{"formula": "Tb6In2C", "sg": "Fm-3m", "xc": "r2SCAN", "relative spread of the superconducting gap Δk across the Fermi surface in r2SCAN [%]": 38, "ξ_clean (r²SCAN) [nm]": 115, "λL (clean limit, r2SCAN) [nm]": 100, "r2SCAN-calculated λ × mean-squared phonon energy [meV²]": 117, "ωln [meV]": 11.0}